compound & space group & functional & remark & result \\
\hline
Si$_{4}$Ge$_{3}$Sn & R3m & PET-OMat-S (machine-learned potential) & - & cell volume V (hexagonal axes) 559.8 Å³; number of atoms in the cell 24 \\
SrCaHf2O6 & Pmc21 & r²SCAN & - & conventional cell volume (20 atoms) 263.7 Å³; volume per atom 13.19 Å³ \\
rock-salt YSe & Fm$\bar{3}$m & PET-OMat-S (machine-learned potential) & - & cell volume V (8 atoms) 192.0 Å³; volume per atom 24.00 Å³ \\
HgAs$_{2}$S$_{4}$ & C2 & r²SCAN & - & volume of the conventional unit cell (14 atoms) 364.3 Å³ \\
Al$_{4}$GaNAs$_{4}$ & I$\bar{4}$ & GFN1-xTB (tight binding) & - & cell volume 388.8 Å³; number of formula units Z 2 \\
CaTi$_{2}$Al$_{14}$Si$_{6}$ & Fd$\bar{3}$m & PBEsol & - & unit-cell volume 2951 Å³; number of formula units Z 8 \\
Sn$_{2}$Si$_{3}$C$_{2}$Ge$_{3}$ & I$\bar{4}$m2 & MACE-MPA-0 (machine-learned potential) & doubtful: it relaxed to a cell whose proportions differ from the given one's by over 8% & volume of the conventional unit cell 376.9 Å³; number of atoms in the cell 20 \\
Ca$_{2}$IrN$_{2}$ & I4/mmm & r²SCAN & - & unit cell volume 160.7 Å³; number of formula units Z 2; volume per atom 16.07 Å³ \\
La$_{10}$Ru$_{5}$Cl$_{4}$ & C2/m & r2SCAN+rVV10 & - & unit cell volume 1089 Å³; number of formula units Z 2; volume per atom 28.67 Å³ \\
Ho$_{3}$CuSnS$_{7}$ & P6$_{3}$ & r²SCAN & - & volume of the unit cell 505.4 Å³; number of formula units Z 2; volume per atom 21.06 Å³ \\
HfNi$_{4}$As$_{4}$ & P2$_{1}$/m & r2SCAN+rVV10 & - & unit cell volume 260.8 Å³; number of formula units Z 2 \\
Mg$_{5}$Se$_{3}$ & P4/nmm & r2SCAN+rVV10 & - & volume of the conventional unit cell 1687 Å³; number of atoms in the cell 80 \\
Cu$_{3}$PSe$_{2}$S$_{2}$ & Pmn2$_{1}$ & r2SCANh & - & volume of the conventional unit cell 299.8 Å³; number of formula units Z 2 \\
Sr$_{2}$Pd$_{2}$Si & C2/c & r2SCAN+rVV10 & - & unit cell volume (20 atoms) 461.8 Å³ \\
NiBe$_{8}$Si$_{7}$As$_{12}$P$_{4}$ & P1 & r²SCAN & - & unit cell volume 583.4 Å³; number of atoms in the cell 32 \\
LiCu$_{2}$Sb$_{2}$ & I4/mmm & PBEsol & - & unit cell volume 204.7 Å³; number of formula units Z 2; volume per atom 20.47 Å³ \\
Ag$_{3}$Sn & Pm$\bar{3}$m & r2SCAN+D3(BJ) & - & cell volume (4 atoms) 73.40 Å³ \\
Rb$_{3}$AlF$_{6}$ & I4/m & r²SCAN & - & cell volume 346.0 Å³; number of formula units Z 2 \\
C13H12N2O2 & P-1 & r2SCAN+rVV10 & - & unit cell volume (58 atoms) 527.2 Å³; volume per atom 9.090 Å³ \\
Pt5Pd & P2/m & HSE06 & - & unit cell volume (6 atoms) 90.37 Å³ \\
SrVO$_{3}$ & P2$_{1}$/m & r2SCAN+U & - & volume of the unit cell (Z = 2) 151.5 Å³ \\
BaAgZn$_{2}$ & R3m & PET-OMAD-S (machine-learned potential) & - & unit cell volume (hexagonal axes, 12 atoms) 295.5 Å³ \\
SrCaAu$_{2}$Bi$_{2}$ & P$\bar{3}$m1 & r2SCAN+rVV10 & - & volume of the unit cell 166.9 Å³; number of formula units Z 1 \\
WC-type TaN & - & PBEsol & - & volume of the conventional unit cell 21.25 Å³; number of formula units Z 1 \\